DFT results

crystal; symmetry; case; method; remark; impurity solution energy relative to its pure element [eV]
SrNi2P2; I4/mmm; dilute Hf solute; DFT (r2SCAN); "it replaces Ni; with a chemical potential of -0.71 eV for the replaced atom"; -1.04
Nb₅Te₄; #87; isolated Al impurity; DFT (r2SCAN); "it replaces Te; with a chemical potential of -1.03 eV for the replaced atom"; -0.14
ScPdGe; #189; isolated Ca impurity; DFT (r2SCAN); "it replaces Sc; with a chemical potential of -2.09 eV for the replaced atom"; -1.21
CrB-type manganese monoboride; -; isolated Al impurity; DFT (r2SCAN); "it replaces Mn; with a chemical potential of -0.82 eV for the replaced atom"; 0.33